First-principles data

MgAlCrS4 (Imma) by DFT-HSE06 → high-frequency dielectric constant ε∞ 5.78, refr. index 2.40, Δn 0.141, below-bandgap Fresnel reflectance 0.170, electronic polarizability 19.3 Å³ per formula unit
Rb2PdC2 (P-3m1) by DFT-r2SCAN → high-frequency dielectric constant ε∞ 4.77, ionic dielectric constant 5.88, refr. index 2.18, Δn 0.881, below-bandgap Fresnel reflectance 0.138, electronic polarizability 17.6 Å³ per formula unit
FeTa2F12 (P-1) by r2SCAN+U+rVV10 and HSE06 → high-frequency dielectric constant ε∞ 2.25, ionic dielectric constant 3.35, refr. index 1.50, Δn 0.008, below-bandgap Fresnel reflectance 0.040, electronic polarizability 14.1 Å³ per formula unit
Na2Ge2S5 (Cmcm) by DFT-r2SCAN → high-frequency dielectric constant ε∞ 4.12, ionic dielectric constant 5.82, refr. index 2.03, Δn 0.029, below-bandgap Fresnel reflectance 0.116, electronic polarizability 26.9 Å³ per formula unit
sarcopside-type cobalt phosphate by DFT-HSE06 → high-frequency dielectric constant ε∞ 3.08, refr. index 1.75, Δn 0.086, below-bandgap Fresnel reflectance 0.075, electronic polarizability 14.2 Å³ per formula unit
lithium calcium phosphate (P31c) by DFT-HSE06 → high-frequency dielectric constant ε∞ 2.59, refr. index 1.61, Δn 0.007, below-bandgap Fresnel reflectance 0.055, electronic polarizability 6.69 Å³ per formula unit
CuGa5S8 (C2) by DFT-r2SCAN → high-frequency dielectric constant ε∞ 6.15, ionic dielectric constant 3.16, refr. index 2.48, Δn 0.014, below-bandgap Fresnel reflectance 0.181, electronic polarizability 43.7 Å³ per formula unit
Ca2MgN2 (P21/c) by DFT-HSE06 → high-frequency dielectric constant ε∞ 5.13, refr. index 2.27, Δn 0.127, below-bandgap Fresnel reflectance 0.150, electronic polarizability 10.8 Å³ per formula unit
RbTbSe2 (R-3m) by r2SCAN and r2SCAN+rVV10 → high-frequency dielectric constant ε∞ 5.02, ionic dielectric constant 6.41, refr. index 2.24, Δn 0.274, below-bandgap Fresnel reflectance 0.146, electronic polarizability 16.5 Å³ per formula unit
BaV2O2F8 (P-1) by r2SCAN and r2SCAN+rVV10 → high-frequency dielectric constant ε∞ 2.72, ionic dielectric constant 4.89, refr. index 1.65, Δn 0.045, below-bandgap Fresnel reflectance 0.060, electronic polarizability 14.8 Å³ per formula unit
DyCrTeO6 (P-31c) by r2SCAN+U and HSE06 → high-frequency dielectric constant ε∞ 3.81, ionic dielectric constant 8.19, refr. index 1.95, Δn 0.152, below-bandgap Fresnel reflectance 0.104, electronic polarizability 12.7 Å³ per formula unit
Sr2NdBiO6 (P21/c) by DFT-HSE06 → high-frequency dielectric constant ε∞ 4.01, refr. index 2.00, Δn 0.018, below-bandgap Fresnel reflectance 0.111, electronic polarizability 18.6 Å³ per formula unit